Computed values

glassy B44C7N41H8 (2.928 g/cm3) / r2SCAN+rVV10 (remark: a learned potential made the glass; the glass is under strong stress) / phonon entropy S_ph (T = 300 K): 0.612 k_B per atom / vibrational zero-point energy: 165 meV atom⁻¹
glassy Ge16As6Sb10S68 / r2SCAN+rVV10 (remark: a learned potential made the glass) / phonon entropy S_ph (T = 300 K): 3.94 k_B per atom / vibrational zero-point energy: 39.8 meV atom⁻¹
melt-quenched amorphous Fe55Co34B11 / DFT (r2SCAN) (remark: a learned potential made the glass) / phonon entropy S_ph (T = 300 K): 3.26 k_B per atom / vibrational zero-point energy: 43.3 meV atom⁻¹
glassy Ge8Sb26S66 / r2SCAN+rVV10 (remark: a learned potential made the glass) / phonon entropy S_ph (T = 300 K): 4.19 k_B per atom / vibrational zero-point energy: 36.1 meV atom⁻¹
amorphous Al39B38Si23 oxynitride with 47% N / r2SCAN+rVV10 (remark: a learned potential made the glass) / phonon entropy S_ph (T = 300 K): 1.37 k_B per atom / vibrational zero-point energy: 113 meV atom⁻¹
melt-quenched amorphous Zr56Ir14Si5B25 / DFT (r2SCAN) (remark: a learned potential made the glass) / phonon entropy S_ph (T = 300 K): 3.55 k_B per atom / vibrational zero-point energy: 44.9 meV atom⁻¹
amorphous Si87P13 oxide / r2SCAN+rVV10 (remark: a learned potential made the glass; the cells have voids) / phonon entropy S_ph (T = 300 K): 1.70 k_B per atom / vibrational zero-point energy: 105 meV atom⁻¹
amorphous Ti61Zr39 oxide / r2SCAN+rVV10 (remark: a learned potential made the glass) / phonon entropy S_ph (T = 300 K): 2.12 k_B per atom / vibrational zero-point energy: 72.4 meV atom⁻¹
glassy 64HfO2·36TiO2 / r2SCAN+rVV10 (remark: a learned potential made the glass) / phonon entropy S_ph (T = 300 K): 2.27 k_B per atom / vibrational zero-point energy: 70.8 meV atom⁻¹
glassy 78.8SnO2·21.2In2O3 / r2SCAN+rVV10 (remark: a learned potential made the glass) / phonon entropy S_ph (T = 300 K): 2.47 k_B per atom / vibrational zero-point energy: 66.2 meV atom⁻¹
glassy Ge18As5Te40S37 / r2SCAN+rVV10 (remark: a learned potential made the glass; the alloy has partly unmixed) / phonon entropy S_ph (T = 300 K): 4.77 k_B per atom / vibrational zero-point energy: 31.0 meV atom⁻¹
glassy 54.6Al2O3·31.9TiO2·13.4La2O3 / r2SCAN+rVV10 (remark: a learned potential made the glass) / phonon entropy S_ph (T = 300 K): 1.92 k_B per atom / vibrational zero-point energy: 81.8 meV atom⁻¹
melt-quenched amorphous W52Zr48 / DFT (r2SCAN) (remark: a learned potential made the glass) / phonon entropy S_ph (T = 300 K): 4.65 k_B per atom / vibrational zero-point energy: 25.1 meV atom⁻¹
glassy Ge40Te37S23 / r2SCAN+rVV10 (remark: a learned potential made the glass) / phonon entropy S_ph (T = 300 K): 4.88 k_B per atom / vibrational zero-point energy: 27.7 meV atom⁻¹
glassy 73.8GeO2·2.6La2O3·23.6TeO2 / r2SCAN+rVV10 (remark: a learned potential made the glass) / phonon entropy S_ph (T = 300 K): 2.47 k_B per atom / vibrational zero-point energy: 73.9 meV atom⁻¹
melt-quenched amorphous Fe84P16 / DFT (r2SCAN) (remark: a learned potential made the glass) / phonon entropy S_ph (T = 300 K): 3.37 k_B per atom / vibrational zero-point energy: 40.1 meV atom⁻¹
glassy 70.1HfO2·16.2Ta2O5·13.6La2O3 / r2SCAN+rVV10 (remark: a learned potential made the glass) / phonon entropy S_ph (T = 300 K): 2.57 k_B per atom / vibrational zero-point energy: 65.7 meV atom⁻¹
amorphous Co79B16Si5 / DFT (r2SCAN) (remark: a learned potential made the glass) / phonon entropy S_ph (T = 300 K): 3.12 k_B per atom / vibrational zero-point energy: 47.0 meV atom⁻¹
glassy 46.4GeO2·29.8TiO2·10.5Nb2O5·13.3HfO2 / r2SCAN+rVV10 (remark: a learned potential made the glass) / phonon entropy S_ph (T = 300 K): 2.27 k_B per atom / vibrational zero-point energy: 75.5 meV atom⁻¹
amorphous Si60Ca30Al10 oxide / r2SCAN+rVV10 (remark: a learned potential made the glass) / phonon entropy S_ph (T = 300 K): 1.91 k_B per atom / vibrational zero-point energy: 92.2 meV atom⁻¹
melt-quenched amorphous Ti30Ta23W15B32 / DFT (r2SCAN) (remark: a learned potential made the glass) / phonon entropy S_ph (T = 300 K): 3.04 k_B per atom / vibrational zero-point energy: 53.7 meV atom⁻¹
glassy Si56C44 (2.342 g/cm3) / r2SCAN+rVV10 (remark: a learned potential made the glass) / phonon entropy S_ph (T = 300 K): 1.53 k_B per atom / vibrational zero-point energy: 90.4 meV atom⁻¹
amorphous Ni54Co27Zr19 / DFT (r2SCAN) (remark: a learned potential made the glass) / phonon entropy S_ph (T = 300 K): 3.85 k_B per atom / vibrational zero-point energy: 33.2 meV atom⁻¹
amorphous Al50Y50 oxynitride with 29% N / r2SCAN+rVV10 (remark: a learned potential made the glass) / phonon entropy S_ph (T = 300 K): 2.12 k_B per atom / vibrational zero-point energy: 75.3 meV atom⁻¹
amorphous Si82Ge10Ca8 oxide / r2SCAN+rVV10 (remark: a learned potential made the glass; the cells have voids) / phonon entropy S_ph (T = 300 K): 1.82 k_B per atom / vibrational zero-point energy: 99.6 meV atom⁻¹
glassy 56ZrO2·44TiO2 / r2SCAN+rVV10 (remark: a learned potential made the glass) / phonon entropy S_ph (T = 300 K): 2.13 k_B per atom / vibrational zero-point energy: 71.6 meV atom⁻¹
glassy 54.8ZnO·19Ga2O3·26.2SnO2 / r2SCAN+rVV10 (remark: a learned potential made the glass) / phonon entropy S_ph (T = 300 K): 2.54 k_B per atom / vibrational zero-point energy: 64.9 meV atom⁻¹
glassy In17As35Se48 / r2SCAN+rVV10 (remark: a learned potential made the glass) / phonon entropy S_ph (T = 300 K): 4.96 k_B per atom / vibrational zero-point energy: 25.4 meV atom⁻¹
glassy Si0.76Al0.24O0.629N0.834 / r2SCAN+rVV10 (remark: a learned potential made the glass) / phonon entropy S_ph (T = 300 K): 1.37 k_B per atom / vibrational zero-point energy: 106 meV atom⁻¹
an amorphous solid of 10.0% Ga, 30.0% Ge, 60.0% Se by atoms / r2SCAN+rVV10 (remark: a learned potential made the glass) / phonon entropy S_ph (T = 300 K): 4.74 k_B per atom / vibrational zero-point energy: 27.6 meV atom⁻¹
amorphous Ge45Se55 / r2SCAN+rVV10 (remark: a learned potential made the glass) / phonon entropy S_ph (T = 300 K): 4.83 k_B per atom / vibrational zero-point energy: 26.6 meV atom⁻¹
glassy 88SiO2·12TiO2 / r2SCAN+rVV10 (remark: a learned potential made the glass; the cells have voids) / phonon entropy S_ph (T = 300 K): 1.73 k_B per atom / vibrational zero-point energy: 102 meV atom⁻¹